- LaHfZn17 (R3m): r2SCAN EFG tensor eigenvalue Vzz for La -0.62 ×10²¹ V/m², η of the EFG at La 0.00, size of the La NMR quadrupolar coupling CQ 3.10 MHz, highest NQR transition frequency for La 0.665 MHz, EFG tensor eigenvalue Vzz for Hf -2.54 ×10²¹ V/m², η of the EFG at Hf 0.00
- YMg2Sn2 (Cmcm): r2SCAN Im ε_inter at ħω = 0.5 eV 81, Im ε_inter at ħω = 0.75 eV 47, Im ε_inter at ħω = 1 eV 36, Im ε_inter at ħω = 1.25 eV 28, Im ε_inter at ħω = 1.5 eV 33, Im ε_inter at ħω = 2 eV 26
- K2PtNp3O12 (R-3m): r2SCAN+U absolute difference between majority- and minority-spin VBM energies 0.02 eV, opposite-spin CBM relative to the overall CBM 0.08 eV
- ZnAuCuMn (F-43m): r2SCAN formation energy -0.15 eV per atom